Calculations on Sr₃PBr₃ (space group Pm3̄m, cubic) with GGA-PBEsol yield a minimum optical phonon frequency ω_min at the Γ point (imaginary modes negative) of 27.53 1/cm, an average ε_∞ of 4.904, an orientationally averaged refractive index in the long-wavelength limit of 2.214 and an extraordinary minus ordinary refractive index of 0.000.
With GGA-PBEsol, we obtain for Sn₄SiGe₃ (space group Cm, monoclinic) (-0.5% uniaxial strain along [001]) a minimum optical phonon frequency ω_min at the Γ point (imaginary modes negative) of 36.53 1/cm.
With GGA-PBEsol, we obtain for Ni₅AuSn₆ (space group R3̄, rhombohedral) a minimum optical phonon frequency ω_min at the Γ point (imaginary modes negative) of 69.62 1/cm.
With PET-MAD-S 1.6 (machine-learned potential), we obtain for Ag3AuTeSe (space group R3) (+1.6% biaxial strain in the (0001) plane) a minimum optical phonon frequency ω_min at the Γ point (imaginary modes negative) of 42.27 1/cm.
With PET-OMAD-S+D3(BJ) (machine-learned potential), we obtain for Ag2CdSnTe4 (space group I-42m) a minimum optical phonon frequency ω_min at the Γ point (imaginary modes negative) of 25.43 1/cm.
With GGA-PBEsol, we obtain for Mo₂IrRh (space group P4/mmm, tetragonal) (+0.8% biaxial strain in the (001) plane) a minimum optical phonon frequency ω_min at the Γ point (imaginary modes negative) of 122.1 1/cm.
Calculations on CoPb₂ (space group I4/mcm, tetragonal) (on the lattice of CoSn2) with GGA-PBEsol yield a minimum optical phonon frequency ω_min at the Γ point (imaginary modes negative) of 91.79 1/cm.
With r²SCAN, we obtain for K₂SnHfSe₄ (space group P2/m, monoclinic) (+2.25% shear strain between [100] and [010]) a minimum optical phonon frequency ω_min at the Γ point (imaginary modes negative) of 51.57 1/cm.